RbYGeS4 (space group P2_1/m, monoclinic) / r2SCAN+rVV10 / electrons per atom (filled shells, S 3p): 4.7 / band centre from the valence band top (filled shells, S 3p): -2.01 eV
PbSnSe2 (space group P-1, triclinic), As on the Se site (AsSe) (next to 2 Pb and 4 Sn), on 1 of 12 sublattice sites / DFT (PBEsol) / lattice constant a: 4.244 Å / lattice constant b: 7.298 Å / lattice constant c: 11.24 Å / mean distance from the doped site to its 6 nearest neighbours: 2.911 Å / change in volume per atom: -0.910 %
KBr(001)–Ti(0001) interface / r2SCAN+rVV10 (remark: this method failed a lab check: a work of adhesion's change between two substrates) / work of separation: 0.62 J/m² / work of adhesion (at most twice the metal's surface energy): 0.62 J/m² / contact angle: 138 degrees
Rb2TlInCl4 (space group P2/m, monoclinic) / r2SCAN+rVV10 / distance to the next valence band: 0.73 eV
In3Ga2F9 (space group R-3c, rhombohedral) / DFT (r2SCAN) (remark: has imaginary modes; without LO-TO splitting) / highest zone-center phonon frequency: 552 cm⁻¹
PbSe2 (space group Pa-3, cubic), mobile holes (h⁺) / r2SCAN with spin–orbit coupling (remark: The undoped crystal's own electrons and holes change the coefficient by 10 μV/K or more up to 10¹⁸ per cm³ at 300 K, up to 10¹⁹ at 600 K and up to 10¹⁹ at 900 K, and the second set's often at heavier doping and lower temperature too. Those values hang on the gap, and on giving electrons and holes the same relaxation time. r2SCAN usually makes a gap too narrow. HSE06 gives these bands a gap of 0.32 eV) / Seebeck coefficient at 300 K (doping 1e+18 per cm³): 298 μV/K / Seebeck coefficient at 300 K (doping 1e+19 per cm³): 151 μV/K / Seebeck coefficient at 300 K (doping 1e+20 per cm³): 55 μV/K
MgCd2HgS2Se2 (space group Pm, monoclinic) / DFT (PBEsol) / shear modulus (Hill average): 15.82 GPa / Young's modulus (Hill average): 43.28 GPa / highest zone-centre vibration of the computed cell: 333.8 cm⁻¹ / energy of mixing from Cd3HgS2Se2 and Mg3HgS2Se2 in the Pmm2 structure: 0.759 meV/atom / Poisson's ratio (Hill average): 0.368 / longitudinal speed of sound in a polycrystal: 3.758 km/s
ScV2B6 (space group P6/mmm, hexagonal), P6/mmm ordering, 50% unlike pairs / hybrid DFT (HSE06) / density of states within about 0.4 eV of the Fermi level: 0.245 states/eV per atom
YWN3 (space group Cmcm, orthorhombic) / DFT (r2SCAN) / mean on site force constant (Y): 184 N/m / mean on site force constant (W): 725 N/m / mean on site force constant (N): 276 N/m
BaCu2O2 (space group I4_1/amd, tetragonal), under +2.25% shear between [001] and [100] / r2SCAN+D3(BJ) / lowest optical phonon at the zone centre (negative if imaginary): 48.42 cm⁻¹ / mean electronic relative permittivity: 5.602 / long-wavelength refractive index (mean over directions): 2.367
TlH3Cl6 (space group R3m, rhombohedral) / r2SCAN+rVV10 / formation energy: -0.7 eV per atom
HfZr3O8 (space group P-1, triclinic), (112)-oriented surface, top layer 2 O, then 2 O and 2 O, from the bulk band edges / hybrid DFT (HSE06) / surface electron affinity: 2.6 eV
Fe2Ga3 (space group P-3m1, trigonal) / DFT (PBEsol) / orbital moment of the most magnetic element: 0.067 μB / Poisson's ratio (Hill average): 0.287 / longitudinal speed of sound in a polycrystal: 5.204 km/s / transverse speed of sound in a polycrystal: 2.846 km/s / elastic Debye temperature: 391.0 K
WMoO5 (space group Amm2, orthorhombic), external pressure of 2 GPa / LAK / calculated band gap: 0.0 eV
Zn2HgSe2Te (space group Cm, monoclinic) / WC / volume: 26 Å³ per atom
YZn3 (space group Pnma) / DFT (r2SCAN) / wavelength (dip in reflectance): 500 nm / reflectance (dip in reflectance): 53 %
BaAg6Cl12 (space group R-3) / hybrid DFT (HSE06) / calculated band gap: 0.0 eV
Cu3AsO4 (space group I-42m) / r2SCAN with spin–orbit coupling (remark: The undoped crystal's own electrons and holes change the coefficient by 10 μV/K or more up to 10²¹ per cm³ at 300 K, up to 10²¹ at 600 K and up to 10²¹ at 900 K, and the second set's often at heavier doping and lower temperature too. Those values, of which some even have their sign reversed, hang on the overlap, and on giving electrons and holes the same relaxation time. r2SCAN can close a real gap. HSE06 gives these bands a gap of 0.39 eV) / undoped Seebeck coefficient (a, 300 K): -8 μV/K / undoped Seebeck coefficient (a, 600 K): -42 μV/K / undoped Seebeck coefficient (a, 900 K): -60 μV/K / undoped Seebeck coefficient (c, 300 K): -39 μV/K / undoped Seebeck coefficient (c, 600 K): -66 μV/K / undoped Seebeck coefficient (c, 900 K): -77 μV/K
NbCo2Ir (space group P4/mmm, tetragonal) / r2SCAN with spin–orbit coupling / spin magnetisation: 0.36 T
CuFeTeO6 (space group P4_2nm, tetragonal) / r2SCAN+U and HSE06 (remark: signs depend on the cell's orientation) / piezoelectric strain coefficient (d15): -2.1 pC/N / piezoelectric strain coefficient (d31): -0.1 pC/N / piezoelectric strain coefficient (d33): 0.4 pC/N
ZnNiScO4 (space group C2/c) / r2SCAN+U and HSE06 / static dielectric constant: 12
SrGeRuO6 (space group P-31c) / hybrid DFT (HSE06) / calculated least direct gap: 1.73 eV
La8AsP3Sb4 (space group I4/mmm, tetragonal) / TPSS / calculated band gap: 0.0 eV
BaZn3Sn4O12 (space group Im-3, cubic) / DFT (r2SCAN) / bulk over shear modulus: 2.21 / longitudinal sound speed: 6.56 km/s / transverse sound speed: 3.49 km/s / mean sound speed: 3.90 km/s / Debye temperature: 509 K / minimum lattice thermal conductivity: 1.5 W/(m K)